| Formula | Space group | Case | Functional | Result |
|---|---|---|---|---|
| B2Ir2NpRh | Cmmm, #65 | 193Ir nuclear gamma resonance (NGR) spectrum | r2SCAN | δIS (Ir, rel. to Ir metal) 0.15 mm/s |
| IrO7Pb3 | Cmcm, #63 | 193Ir nuclear gamma resonance (NGR) spectrum | r2SCAN | δIS (Ir, rel. to Ir metal) -0.33 mm/s |
| BaIrZn3 | Pm-3m, #221 | 193Ir nuclear gamma resonance (NGR) spectrum | r2SCAN | δIS (Ir, rel. to Ir metal) 0.46 mm/s; Ir quadrupole splitting 0.00 mm/s |
| Hf5Ni2Ir | I4/mcm | 193Ir Mössbauer spectrum | r2SCAN | δIS (Ir, rel. to Ir metal) 2.54 mm/s |